DFT results

amorphous InSnOx (In:Sn = 66:34); r2SCAN (remark: a learned potential made the glass); low-frequency dielectric constant 15.595
dimolybdenum pentoxide in I-4; r2SCAN+U; shear elastic modulus 55.6 GPa; modulus of elasticity 148 GPa; Poisson's ratio 0.33; ρ_calc 4.78 g/cc; hydrostatic bulk modulus 144 GPa; elastic anisotropy index Aᵁ 0.88
P-43m Cu3TaSe4(100) on Fd-3m Si(100); r2SCAN+rVV10; minimum atom–atom distance between film and substrate 2.42 Å
Y6Te3Se2S in C2/m; r2SCAN+rVV10; centre of gravity of the occupied Se 4p states with respect to the Fermi energy -5.26 eV; electron occupation of the 3p subshell per sulfur atom 4.5; centre of gravity of the occupied S 3p states with respect to the Fermi energy -5.78 eV
GaYb2PO6 in I4/m; r2SCAN; formation energy relative to the convex hull 365 meV per atom; atomization energy per atom 5.27 eV per atom; ρ_calc 8.87 g/cc; formation energy with SOC -2.529 eV per atom
Tm3Ni6Al2 in Im-3m; r2SCAN; distance between the nearest nickel and aluminum atoms 2.43 Å; distance between the nearest thulium and nickel atoms 2.73 Å
CrInSeF2 in P4/mmm; r2SCAN; distance between the nearest chromium and fluorine atoms 2.01 Å; distance between the nearest chromium and selenium atoms 2.75 Å; distance between the nearest indium and selenium atoms 2.84 Å
MnRb2O3 in Cmcm; HSE06; highest Mn on-site moment magnitude within atom-centered spheres 2.45 μ_B
Ba3Au2Si4 in C2/m; r2SCAN; small-sphere absorption in water over the 400–700 nm range 16 μm²/μm³; small-sphere absorption in water over the 700–1350 nm range 7.5 μm²/μm³
AgRu2Y3 in P4/mmm; r2SCAN; imaginary part of the interband dielectric function at 0.5 eV 93; imaginary part of the interband dielectric function at 0.75 eV 48; imaginary part of the interband dielectric function at 1 eV 27; imaginary part of the interband dielectric function at 1.25 eV 23; imaginary part of the interband dielectric function at 1.5 eV 17; imaginary part of the interband dielectric function at 2 eV 13
Ag4YSi2 in Cmmm; r2SCAN; reflectance (λ = 450 nm) 45 %; reflectance (λ = 550 nm) 46 %; reflectance (λ = 633 nm) 56 %; reflectance (λ = 650 nm) 58 %
BiF5 in Pnma; r2SCAN+rVV10; ρ_calc 5.28 g/cc; energy relative to competing phases 22 meV per atom; atomization energy per atom 3.12 eV per atom; vs observed: BiF5 (tetragonal, I4/m): density 5.4 g/cm³